optB88-vdW run on Ca2GaTe4 (space group P2_1/m) finished: electronic DOS in a window of about ±0.4 eV centered on the Fermi energy = 0.107 states/eV per atom
r2SCAN+U run on rutile-type manganese(II) fluoride, temp. 300 K finished: lattice thermal conductivity κL in the a direction = 6.3 W/(m K), lattice contribution to the b-axis thermal conductivity = 6.3 W/(m K), c-axis phonon thermal conductivity kph = 9.0 W/(m K); vs experiment: thermal conductivity = 7.7 W/(m K) (single crystal, along a, 300 K)
r2SCAN+U run on Mn7(PO4)6 (space group P-1) finished: shear modulus of elasticity = 32.4 GPa, Young's modulus = 85.1 GPa, ν = 0.31, density ρ = 3.69 g/cm^3, bulk modulus of elasticity = 52.1 GPa, A^U = 3.6
DFT-r2SCAN run on HfSi2 on GaSb(001) finished: specific interfacial energy = 0.744 J m⁻²
DFT-r2SCAN run on HfRhP (space group Pnma) finished: Vzz at the P nucleus = 2.48 ×10²¹ V/m², asymmetry parameter of the electric field gradient at P = 0.16
r2SCAN with HSE06 band edges run on cadmium silicon phosphide chalcopyrite, P-on-Cd antisite finished: (+3/+2) triple donor level above the valence band = 0.10 eV, (+3/+2) triple donor level below the conduction band = 1.91 eV, (+2/+1) double donor level above the valence band = 0.43 eV, (+2/+1) double donor level below the conduction band = 1.58 eV, (+1/0) donor level above the valence band = 1.02 eV, (+1/0) donor level below the conduction band = 1.00 eV
r2SCAN+U run on MnTi2NbO8 (space group Cmmm) finished: valence-band separation Ev1 − Ev2 within the VBM spin channel = 0.63 eV
DFT-HSE06 run on thulium(III) sulfide (space group R-3c), hole-type charge carriers finished: Seebeck coefficient α for a doping density of 1e+18/cm³ at 300 K = 541 μV K⁻¹, Seebeck coefficient α for a doping density of 1e+19/cm³ at 300 K = 351 μV K⁻¹, Seebeck coefficient α for a doping density of 1e+20/cm³ at 300 K = 196 μV K⁻¹, Seebeck coefficient α for a doping density of 1e+21/cm³ at 300 K = 75 μV K⁻¹